When hexagonal AgPdH3 (P63/mmc) is calculated with DFT (PBEsol), the bulk modulus K is 87 GPa.